DFT results

Within r2SCAN, InAl3P4 (P-43m) is found to have a field gradient Vzz (In) of 0.00 ×10²¹ V/m², a field gradient Vzz (Al) of -0.66 ×10²¹ V/m², a field gradient's asymmetry (Al) of 0.00, a quadrupole coupling size (Al) of 2.35 MHz, a highest NQR line (Al) of 0.705 MHz and a field gradient Vzz (P) of 1.16 ×10²¹ V/m².
Within r2SCAN+rVV10, F-43m BP(100) on R-3m NaScO2(10-14) is found to have a shortest distance across of 1.36 Å and an interface dipole of 2.31 eV.
P-type transport in tetragonal BaHI (barium hydride iodide) (P4/nmm) was studied in r2SCAN + SOC, where its Seebeck coefficient at 300 K (doping 1e+18 per cm³) equals 456 μV/K, its Seebeck coefficient at 300 K (doping 1e+19 per cm³) equals 262 μV/K, its Seebeck coefficient at 300 K (doping 1e+20 per cm³) equals 102 μV/K and its Seebeck coefficient at 300 K (doping 1e+21 per cm³) equals 54 μV/K.
Within r2SCAN+rVV10, trigonal InCdCsCl6 (P312) is found to have an electron density of states mass of 0.71 m_e, an effective density of conduction states at 300 K of 1.5e+19 per cm³, a distance to the next conduction band of 1.09 eV, a hole mass of 9.4 m_e, a hole density of states mass of 19 m_e and an effective density of valence states at 300 K of 2.1e+21 per cm³.
monoclinic ordered BeSiAs0.5P1.5 (C2) was studied in derived from HSE06 and from an estimate of the branch point (r2SCAN), where its shifted height of the branch point above the conduction-band bottom equals -1.124 eV.
Within r2SCAN, hexagonal Ga3CoLa3Si2 (P-62m) is found to have a volume of 22 Å³ per atom.
Within HSE06, triclinic SnVO5P (P-1) is found to have a calculated band gap of 2.3 eV.
MgNbPt6 (P4/mmm) was studied in r2SCAN, where its interband ε2 (0.5 eV) equals 18, its interband ε2 (0.75 eV) equals 29, its interband ε2 (1 eV) equals 46, its interband ε2 (1.25 eV) equals 51, its interband ε2 (1.5 eV) equals 41 and its interband ε2 (2 eV) equals 30.
Within r2SCAN, tetragonal Pt3SrGe (P4/nmm) is found to have a quadrupole coupling size (Ge) of 36.2 MHz and a highest NQR line (Ge) of 6.03 MHz.
monoclinic YCeLa2N4 (P2/m) was studied in r2SCAN, where its interband ε2 (0.5 eV) equals 6.1, its interband ε2 (0.75 eV) equals 7.6, its interband ε2 (1 eV) equals 13, its interband ε2 (1.25 eV) equals 9.6, its interband ε2 (1.5 eV) equals 2.4 and its interband ε2 (2 eV) equals 2.4.
rhombohedral InNaI2 (R3m) was studied in r2SCAN+rVV10 shifted to the HSE06 gap, where its refractive index at 589 nm (across c) equals 2.35 and its refractive index at 589 nm (along c) equals 2.50.
the cubic NiSi2(111)/cubic NaH(100) interface was studied in r2SCAN+rVV10 (remark: this method failed a lab check: work of separation), where its work of separation equals 0.680 J/m².